Simulation summary

Compound & Symmetry & Functional & Result \\
\hline
FeNi6Sb & P4/mmm & r2SCAN meta-GGA & volume of the conventional unit cell 94.08 Å³; number of atoms in the cell 8; volume per atom 11.76 Å³ \\
Y₃ThC₄Cl₄ & Cm, #8 & r2SCAN+rVV10 & cell volume V 486.0 Å³; number of formula units Z 2 \\
NbTe₂Br₂ & P1̄, #2 & rVV10 & unit cell volume (10 atoms) 300.6 Å³ \\
Mg5Pd2In4 & P21/c & r2SCAN meta-GGA & volume of the conventional unit cell 458.5 Å³; number of formula units Z 2 \\
Sc₆Sb₃AsSe₂ & C2/m, #12 & DFT (PBEsol) & unit cell volume (Z = 2) 527.7 Å³; volume per atom 21.99 Å³ \\
In₂GaAs₂Sb & Imm2, #44 & DFT (PBEsol) & unit cell volume 347.4 Å³; number of formula units Z 2 \\
CrFeP & Pnma, #62 & r2SCAN meta-GGA & unit cell volume (Z = 4) 137.4 Å³; volume per atom 11.45 Å³ \\
FeNi₅ & P3̄m1, #164 & EAM (force field) & conventional cell volume (6 atoms) 64.74 Å³ \\
CdAl₂Te₄ & I422, #97 & DFT (PBEsol) & unit-cell volume 408.3 Å³; number of atoms in the cell 14 \\
antiperovskite Fe₃PtN & - & r2SCAN meta-GGA & unit cell volume (5 atoms) 56.90 Å³ \\
BaSrAg2AsSb & Imm2 & DFT (PBEsol) & volume of the unit cell 654.8 Å³; number of formula units Z 4 \\
PbBrCl & Pnma, #62 & r2SCAN+rVV10 & unit cell volume (Z = 4) 325.4 Å³; volume per atom 27.12 Å³ \\